First-principles data

At the r2SCAN+rVV10 level, GePSe (C2) shows a calculated band gap of 1.75 eV.
According to DFT-HSE06, AlRbSe2 (#15) has a calculated band gap of 3.67 eV.
At the HSEsol level, Cl6Fr2Hf (#162) shows a calculated band gap of 5.57 eV.
At the r2SCAN+U level, nickel chloride (#186) shows a calculated band gap of 3.22 eV. In the lab, NiCl2 (phase not stated) shows a band gap of 4.7 eV (charge-transfer gap).